First-principles data

tetragonal Ag1 Cu2 Se4 Ta1 (P-42m), at 300 kelvin
functional: r²SCAN+rVV10
lattice thermal conductivity (a): 4.6 W/(m K)
lattice thermal conductivity (b): 4.6 W/(m K)
lattice thermal conductivity (c): 3.0 W/(m K)

monoclinic Ir1 S1 Si1 (P21/c), at 600 kelvin
functional: r²SCAN
lattice thermal conductivity: 14 W/(m K)
isotopically pure lattice thermal conductivity: 14 W/(m K)
lattice thermal conductivity in 100 nm grains: 7.2 W/(m K)
lattice thermal diffusivity: 5.6 mm²/s
isochoric heat capacity: 2.48 MJ/(m³ K)
heat capacity weighted anharmonic linewidth percent of frequency: 0.91

Ba5(AsO4)3Cl (P63/m), at 300 K
functional: r²SCAN
lattice thermal conductivity: 1.0 W/(m K)
isotopically pure lattice thermal conductivity: 1.1 W/(m K)
lattice thermal conductivity in 100 nm grains: 0.88 W/(m K)
lattice thermal diffusivity: 0.57 mm²/s
isochoric heat capacity: 1.84 MJ/(m³ K)
heat capacity weighted anharmonic linewidth percent of frequency: 6.0

orthorhombic Al1 Cu1 S1 Se1 (I212121), at 300 kelvin
functional: r²SCAN
lattice thermal conductivity (a): 5.3 W/(m K)
lattice thermal conductivity (b): 5.0 W/(m K)
lattice thermal conductivity (c): 5.2 W/(m K)

xenotime-type scandium arsenate, at 300 kelvin
functional: r²SCAN
lattice thermal conductivity (a): 9.3 W/(m K)
lattice thermal conductivity (b): 9.3 W/(m K)
lattice thermal conductivity (c): 11 W/(m K)

tetragonal Al1 Cr2 (I4/mmm), at 300 kelvin
functional: r²SCAN
remark: metallic, and in good metals electrons carry most of the heat; the lattice part leaves out scattering by electrons, so may be too high
lattice thermal conductivity: 56 W/(m K)
isotopically pure lattice thermal conductivity: 65 W/(m K)
lattice thermal conductivity in 100 nm grains: 33 W/(m K)
lattice thermal diffusivity: 20 mm²/s
isochoric heat capacity: 2.72 MJ/(m³ K)
heat capacity weighted anharmonic linewidth percent of frequency: 0.18

CuCoGeS4 (Imma), at 300 K
functional: r²SCAN
lattice thermal conductivity: 12 W/(m K)
isotopically pure lattice thermal conductivity: 12 W/(m K)
lattice thermal conductivity in 100 nm grains: 5.4 W/(m K)
lattice thermal diffusivity: 5.5 mm²/s
isochoric heat capacity: 2.22 MJ/(m³ K)
heat capacity weighted anharmonic linewidth percent of frequency: 1.0

tetragonal In1 Mg1 O4 Rh1 (P4122), at 300 kelvin
functional: r²SCAN
lattice thermal conductivity (a): 22 W/(m K)
lattice thermal conductivity (b): 22 W/(m K)
lattice thermal conductivity (c): 26 W/(m K)